Computed values

formula, symmetry, case, theory, calculated Eg [eV]
hexagonal Ca₂AuCuP₂, "P6̄m2, No. 187", "(101̄0) in-plane biaxial strain of +1%, no out-of-plane cell relaxation", v2-sregTM, 0.00
triclinic Cu₁₅O₁₂(AsO₄)₂, "P1̄, No. 2", -, HSE06, 1.86